At the rVV10 level, ZrSe₂S₆ (C2/m) shows a formation energy of -0.44 eV/atom.

At the r2SCAN+rVV10 with HSE06 band edges level, a vacant Te site (VTe) in ordered CdTe₀.₈₇₅Se₀.₁₂₅ (F4̄3m) (4a site, fractional coordinates 0, 0, 0, growth limit where the defect forms most readily) (remark: further charges may be stable) shows a ΔHf (EF = E_VBM + Eg/2) of 1.49 eV.

At the LDA level, ScAgCd₂ (Fm3̄m) shows an elastic stiffness constant C44 of 69.52 GPa and a Voigt-Reuss-Hill Poisson ratio ν_VRH of 0.356.

According to PET-OMAD-S (machine-learned potential), In₄Ag₇AuBi₂Sb₂ (Cm) (remark: doubtful: the cell and its end members may not have kept one structure) has a ΔE_mix vs. Amm2 In₂Au₄BiSb and Amm2 In₂Ag₄BiSb of 0.411 meV per atom.

At the PBEsol+DMFT level, ZrPdPt₇ (Fmm2) shows a max. long-lived d moment (PM state) of 0.057 μ_B, a largest instantaneous d-electron local moment of 0.776 μ_B and a quasiparticle mass renormalization of 1.010.

According to r2SCAN, Ti₃RuO₈(101) surface (Immm) (terminated by a half layer of O, with a half layer of RuO₂, a half layer of O and Ti beneath) has a sphere-integrated magnetisation of the outermost ruthenium atoms of 1.08 μ_B.

According to r2SCAN+rVV10, Y₄AlAt₅ (C2/m) has a theoretical energy gap including spin-orbit interaction of 0.00 eV.

According to r2SCAN shifted to the HSE06 gap, K₃CrPu₂S₆ (C2/m) has a theoretical energy difference ΔE (absorption onset minus band gap) of 0.11 eV, a threshold energy for direct absorption of 10 per micrometer of 1.97 eV and an ideal solar conversion efficiency of a 0.5 micron thick PV cell without phonon-assisted absorption of 26.3 %.